{"formula": "orthorhombic CuScSnS₄", "sg": "Imma", "xc": "DFT (r2SCAN)", "rate of change of the band gap with pressure [meV/GPa]": 15.1, "calculated hydrostatic deformation potential of the gap (dE_g/dlnV) [eV]": -1.21, "calculated volume deformation potential of the minimum direct band gap [eV]": -1.21, "bulk modulus [GPa]": 79.6}
{"formula": "monoclinic BaAg₂SiSeS₃", "sg": "Cm", "xc": "DFT (r2SCAN)", "rate of change of the band gap with pressure [meV/GPa]": -12.2, "calculated hydrostatic deformation potential of the gap (dE_g/dlnV) [eV]": 0.59, "calculated volume deformation potential of the minimum direct band gap [eV]": 3.59, "bulk modulus [GPa]": 48.1}
{"formula": "hexagonal Yb₄Mg₃H₁₄", "sg": "P6̄2m", "xc": "DFT (r2SCAN)", "rate of change of the band gap with pressure [meV/GPa]": -16.9, "calculated hydrostatic deformation potential of the gap (dE_g/dlnV) [eV]": 0.97, "calculated volume deformation potential of the minimum direct band gap [eV]": 0.95, "bulk modulus [GPa]": 57.2}
{"formula": "orthorhombic CaTi₂IrO₈", "sg": "Cmmm", "xc": "DFT (r2SCAN)", "rate of change of the band gap with pressure [meV/GPa]": -0.9, "calculated hydrostatic deformation potential of the gap (dE_g/dlnV) [eV]": 0.18, "calculated volume deformation potential of the minimum direct band gap [eV]": 0.24, "fractional change in magnetic moment per fractional change in volume": 0.13, "bulk modulus [GPa]": 192}